Task: estimate the r2SCAN meta-GGA result for ErNiGa2 in Cmcm.
Answer: conventional cell volume 265.8 Å³ and number of atoms in the cell 16

Task: estimate the DFT-LDA result for B1 ZnO.
Answer: unit cell volume 74.31 Å³ and number of formula units Z 4